Ti<sub>3</sub>O<sub>16</sub>C<sub>5</sub> [P1]
functional: r2SCANh
formation energy from the elements: -2.06 eV per atom